First-principles data

* Zr2Co2Pt [#127]: r2SCAN meta-GGA (remark: metallic, and in good metals electrons carry most of the heat) B/G ratio 2.61, longitudinal wave speed c_L 4.85 km s⁻¹, transverse sound velocity 2.44 km s⁻¹, average acoustic velocity 2.74 km s⁻¹, T_Debye 324 K, amorphous limit of the lattice thermal conductivity 0.86 W m⁻¹ K⁻¹
* Zr4MnNi [#97]: r2SCAN meta-GGA modulus of the manganese nuclear quadrupole coupling e²Qq/h 17.7 MHz, position of the highest-frequency peak in the manganese NQR spectrum 4.80 MHz, EFG V_zz (Ni) 0.82 ×10²¹ V/m², electric field gradient asymmetry η at the nickel nucleus 0.75, modulus of the nickel nuclear quadrupole coupling e²Qq/h 3.21 MHz, position of the highest-frequency peak in the nickel NQR spectrum 1.75 MHz
* YMg2P2 [#164]: r2SCAN meta-GGA position of the reflectivity dip 680 nm, R at the reflectance dip 15 %
* NbCo2B2 [Cmc21], (010) surface, 19.0 Å film: r2SCAN meta-GGA mean distance to the closest neighbouring atom 2.033 Å, vertical distance between the film's topmost and bottommost nuclei 17.41 Å, separation of the closest pair of atoms 1.770 Å
* Cu5NiAl6 [#10]: r2SCAN meta-GGA formation energy per atom -0.29 eV per atom
* TlInS2-III: r2SCAN meta-GGA EFG V_zz (S) -1.18 ×10²¹ V/m², electric field gradient asymmetry η at the sulfur nucleus 0.00, modulus of the sulfur nuclear quadrupole coupling e²Qq/h 1.98 MHz, position of the highest-frequency peak in the sulfur NQR spectrum 0.990 MHz
* rankinite (Ca3Si2O7): r2SCAN meta-GGA shear modulus G 48 GPa, Young modulus 123 GPa
* In2Ti9N8 [#164], spin-orbit: if heavy: r2SCAN with the coupling to phonons Sommerfeld constant from r2SCAN with any spin-orbit coupling correction included 34.47 mJ/(mol K²)
* La3IrSn2 [Pnma]: HSE06 hybrid DFT computed E_g^SOC 0.00 eV
* BaMgAs2 [#139]: r2SCAN+rVV10 EFG V_zz (Ba) -2.74 ×10²¹ V/m², electric field gradient asymmetry η at the barium nucleus 0.00, modulus of the barium nuclear quadrupole coupling e²Qq/h 15.7 MHz, position of the highest-frequency peak in the barium NQR spectrum 7.83 MHz, EFG V_zz (Mg) 0.11 ×10²¹ V/m², electric field gradient asymmetry η at the magnesium nucleus 0.00
* Ho5V2O12 [#2]: r2SCAN+U formation energy per atom -3.56 eV per atom
* rhombohedral Bi2Se3 [#166], Br_Se, on the 6c site with fractional coordinates (0, 0, 0.21): HSE06 hybrid DFT (remark: further charges may be stable) transition level ε(0/+) measured from the VBM 0.79 eV, transition level ε(0/+) measured down from the CBM 0.00 eV
* Si2HCl5 [#14]: rVV10 direction-averaged hole mass m_h (harmonic mean) 2.634 m_e, G_Hill 3.32 GPa, Hill-averaged Young's modulus 8.89 GPa, ν_H 0.338
* Be3Cd3Se2Te4 [P3m1]: AM05+U direction-averaged hole mass m_h (harmonic mean) 0.253 m_e
* ThBrCl3 [#63]: r2SCAN+rVV10 mean atomic volume 32.9 Å³/atom
* Si0.63Ba0.37O1.63 glass: r2SCAN+rVV10 (remark: a learned potential made the glass) mass per unit volume 3.81 g/cc